Computed values

orthorhombic ordered Cd0.6Zn0.4Se0.8Te0.2 (space group #44), neutral Vac(Cd) defect (next to 2 Se and 2 Te), relative to the pure elements, supercell of 30 atoms
functional: PET-OMat-S (machine-learned potential)
formation enthalpy: 2.00 eV

trigonal Al3Ru6TaTi2 (space group #164), neutral Vac(Ti) defect, relative to the pure elements, supercell of 36 atoms
functional: DFT-PBEsol
formation enthalpy: 5.15 eV

tetragonal Nb2Rh9Zn (space group #123), neutral Vac(Rh) defect (site 1 of 4), relative to the pure elements, supercell of 48 atoms
functional: DFT (r2SCAN)
formation enthalpy: 2.09 eV

tetragonal Cu2Te4W (space group #121), neutral Vac(Cu) defect, at the Cu-rich extreme
functional: r2SCAN+rVV10
formation enthalpy: 1.06 eV

triclinic In4Pd5Pt4 (space group #2), neutral Pd(Pt) defect (site 1 of 2), relative to the pure elements, supercell of 26 atoms
functional: hybrid DFT (HSE06)
remark: doubtful: it includes the strain energy of another functional's geometry
formation enthalpy: -0.24 eV

rhombohedral Ni5O15Sr6 (space group #155), neutral Vac(O) defect, 18f site at (0.02, 0.16, 0.12), O-rich conditions
functional: r2SCAN+U
formation enthalpy: 0.80 eV

orthorhombic O5Ta2 (space group #63), neutral Vac(Ta) defect, O-rich case, periodic cell with 42 atoms
functional: r2SCAN+D3(BJ)-ATM
formation enthalpy: 5.05 eV

hexagonal As3GeRh6Sr (space group #187), neutral As(Rh) defect (12-fold site), relative to the pure elements, supercell of 33 atoms
functional: DFT (r2SCAN)
formation enthalpy: 2.36 eV

hexagonal Bi5La3Mg (space group #193), neutral Vac(Mg) defect, at the Mg-rich extreme
functional: r2SCAN+rVV10
formation enthalpy: 1.64 eV

tetragonal As3CsMg4 (space group #123), neutral Vac(As) defect (8-fold site), relative to the pure elements, supercell of 32 atoms
functional: vdW-DF-cx
remark: doubtful
formation enthalpy: 3.83 eV

HfZrTaSe6, neutral Ta-on-Hf antisite in a sheet, 36-atom cell, from the pure elements
functional: hybrid DFT (HSE06)
remark: doubtful: it includes the strain energy of another functional's geometry
formation enthalpy: 1.81 eV

tetragonal ordered YNi2Ge1.5Si0.5 (space group #115), neutral Ge(Ni) defect (site 1 of 3), relative to the pure elements, supercell of 30 atoms
functional: hybrid DFT (HSE06)
remark: doubtful: it includes the strain energy of another functional's geometry
formation enthalpy: 0.61 eV

orthorhombic CsCuSe2Zn (space group #67), neutral Se(Cu) defect, relative to the pure elements, supercell of 30 atoms
functional: DFT-PBEsol
remark: doubtful
formation enthalpy: 0.16 eV

BaSr3Ti4O12 (space group P4/mmm), neutral Sr vacancy, site 2g at 0 0 0.25, Sr-rich
functional: DFT (r2SCAN)
formation enthalpy: 9.32 eV

cubic Ba7In4KNb4O24 (space group #215), neutral Vac(O) defect, at the O-rich extreme
functional: DFT (r2SCAN)
formation enthalpy: -0.03 eV

rhombohedral As4Ga4SZn (space group #160), neutral Vac(S) defect, at the S-rich extreme
functional: DFT (r2SCAN)
formation enthalpy: 3.46 eV